Calculated properties

We ran DFT (r2SCAN) on orthorhombic CsClO₄ in Pnma and found that its bulk modulus is 15 GPa. Experimentally, it has a bulk modulus of 15 GPa.

We ran DFT (r2SCAN) on tetragonal WRhPt in I4mm and found that its ⟨q_Bader⟩(W) is 0.94 e, its ⟨q_Bader⟩(Rh) is -0.35 e and its ⟨q_Bader⟩(Pt) is -0.59 e.